Calculations on Au2ZnSiTe4 in I-4 with DFT (PBEsol) yield a lowest Γ-point phonon frequency excluding acoustic modes (imaginary reported as negative) of 22.03 1/cm.
With HISS, we obtain for tetragonal As$_2$BaNa$_2$Sr in P$\bar{4}$m2, no. 115 a lowest Γ-point phonon frequency excluding acoustic modes (imaginary reported as negative) of 61.95 1/cm.
Calculations on trigonal Hf$_3$PtSe$_8$ in P$\bar{3}$m1, no. 164 (+0.8% isotropic strain within the (0001) plane) with HSE06+D3(BJ) yield a lowest Γ-point phonon frequency excluding acoustic modes (imaginary reported as negative) of 20.12 1/cm.
With SevenNet-l3i5 (machine-learned potential), we obtain for rhombohedral CGe$_9$ in R3m, no. 160 a lowest Γ-point phonon frequency excluding acoustic modes (imaginary reported as negative) of 40.00 1/cm.
Calculations on tetragonal Ag$_2$Cu$_2$InMgSc$_2$ in P$\bar{4}$m2, no. 115 with DFT (PBEsol) yield a lowest Γ-point phonon frequency excluding acoustic modes (imaginary reported as negative) of 47.34 1/cm.
Calculations on rhombohedral BGaP$_2$ in R3m, no. 160 (+3% isotropic strain within the (0001) plane) with DFT (PBEsol) yield a lowest Γ-point phonon frequency excluding acoustic modes (imaginary reported as negative) of 125.6 1/cm, an average lattice thermal conductivity at 300 K of 30.83 W/(m·K), a κ$_{ph}$(300 K) perpendicular to the c axis of 29.58 W/(m·K), a κ$_L$,c(300 K) of 33.32 W/(m·K) and a mean phonon thermal conductivity κ$_{ph}$ at 300 K, excluding phonon-isotope scattering of 32.65 W/(m·K).
Calculations on CdI2-type S$_2$Si with rev-vdW-DF2 yield a lowest Γ-point phonon frequency excluding acoustic modes (imaginary reported as negative) of 229.1 1/cm, an average lattice thermal conductivity at 300 K of 22.38 W/(m·K), a κ$_{ph}$(300 K) perpendicular to the c axis of 32.17 W/(m·K), a κ$_L$,c(300 K) of 2.785 W/(m·K) and a mean phonon thermal conductivity κ$_{ph}$ at 300 K, excluding phonon-isotope scattering of 22.67 W/(m·K).
With PET-MAD-S 1.6 (machine-learned potential), we obtain for B20 RuSi (+1% uniaxial deformation along [110], cell otherwise fixed) a lowest Γ-point phonon frequency excluding acoustic modes (imaginary reported as negative) of 137.4 1/cm.
With r2SCAN meta-GGA, we obtain for monoclinic HgPb$_2$Sn$_2$Te$_5$ in Cm, no. 8 a lowest Γ-point phonon frequency excluding acoustic modes (imaginary reported as negative) of 13.24 1/cm.
With SevenNet-0 (machine-learned potential), we obtain for hexagonal BrF$_2$Rb in P6$_3$/mmc, no. 194 (ε$_{biax}$ = +2% in the (0001) plane, all other strains zero) a lowest Γ-point phonon frequency excluding acoustic modes (imaginary reported as negative) of 19.59 1/cm.
With r2SCAN meta-GGA, we obtain for tetragonal Cd$_2$PbS$_2$Te in I$\bar{4}$m2, no. 119 a lowest Γ-point phonon frequency excluding acoustic modes (imaginary reported as negative) of 16.28 1/cm.
With MACE-MPA-0+D3(BJ) (machine-learned potential), we obtain for InGa5Bi6 in P3m1 (on the lattice of InGa5Sb6) a lowest Γ-point phonon frequency excluding acoustic modes (imaginary reported as negative) of 11.99 1/cm.
With optB88-vdW, we obtain for rock-salt GaTe in Fm-3m (+0.75% biaxial strain in the (001) plane) a lowest Γ-point phonon frequency excluding acoustic modes (imaginary reported as negative) of 59.21 1/cm.
Calculations on orthorhombic O$_2$S in P2$_1$2$_1$2$_1$, no. 19 (4 GPa) with vdW-DF-C09 yield a lowest Γ-point phonon frequency excluding acoustic modes (imaginary reported as negative) of 91.08 1/cm.
With r2SCAN meta-GGA, we obtain for Al2BP3 in P3m1 a lowest Γ-point phonon frequency excluding acoustic modes (imaginary reported as negative) of 100.6 1/cm, an average lattice thermal conductivity at 300 K of 31.00 W/(m·K), a κ$_{ph}$(300 K) perpendicular to the c axis of 29.74 W/(m·K), a κ$_L$,c(300 K) of 33.53 W/(m·K) and a mean phonon thermal conductivity κ$_{ph}$ at 300 K, excluding phonon-isotope scattering of 31.13 W/(m·K).
Measurements on CsNO3 (hexagonal, P31) find a refractive index of 1.55. Calculations on CsNO3 in Pmmn with r2SCAN meta-GGA yield a lowest Γ-point phonon frequency excluding acoustic modes (imaginary reported as negative) of 42.97 1/cm, a relative permittivity ε$_r$ (electronic contribution, averaged over directions) of 2.404 and a mean long-wavelength refractive index of 1.551.
Calculations on monoclinic Hg$_5$S$_5$TeZn in Cm, no. 8 with r2SCAN meta-GGA yield a lowest Γ-point phonon frequency excluding acoustic modes (imaginary reported as negative) of -67.52 1/cm.
With HSE06+D3(BJ), we obtain for Bi2Te3-type In2Te3 in R-3m (+2.4% uniaxial strain along [0001], other dimensions held) a lowest Γ-point phonon frequency excluding acoustic modes (imaginary reported as negative) of -47.02 1/cm.
Calculations on rock-salt AsIn (-3% axial strain in the [110] direction) with optB88-vdW yield a lowest Γ-point phonon frequency excluding acoustic modes (imaginary reported as negative) of 101.7 1/cm.
With r2SCAN meta-GGA, we obtain for rhombohedral Cd$_2$S$_3$TeZn$_2$ in R3m, no. 160 (-3% isotropic strain within the (0001) plane) a lowest Γ-point phonon frequency excluding acoustic modes (imaginary reported as negative) of 19.64 1/cm.
Calculations on tetragonal AlHg$_3$La in I4mm, no. 107 (-1% isotropic strain within the (001) plane) with DFT (PBEsol) yield a lowest Γ-point phonon frequency excluding acoustic modes (imaginary reported as negative) of 38.25 1/cm.
Calculations on Ba3Ga2O6 in I4/mmm with DFT (PBEsol) yield a lowest Γ-point phonon frequency excluding acoustic modes (imaginary reported as negative) of 65.71 1/cm, a relative permittivity ε$_r$ (electronic contribution, averaged over directions) of 4.734 and a mean long-wavelength refractive index of 2.176.
With PET-OMAD-S (machine-learned potential), we obtain for MgCuZnCdSe4 in I-4 (at 2 GPa) a lowest Γ-point phonon frequency excluding acoustic modes (imaginary reported as negative) of 58.11 1/cm.
With DFT (PBEsol), we obtain for orthorhombic AgCoIrNi in Pmm2, no. 25 (-0.5% axial strain in the [010] direction) a lowest Γ-point phonon frequency excluding acoustic modes (imaginary reported as negative) of 102.0 1/cm.